DFT results

Li4SrN2 (space group #141) | r2SCAN+rVV10 (remark: or more) | hole mass in the heaviest direction: 50 mₑ
SrCaAsI (space group #25) | r2SCAN+D3(BJ)-ATM | hole mass (harmonic mean over directions): 0.896 m_e
Au5Sn (space group P-62m) | DFT-r2SCAN | net magnetic moment: 0.00 μB/atom
ScWO3 (space group #161) | r2SCAN+U | net magnetic moment: 0.00 μB/atom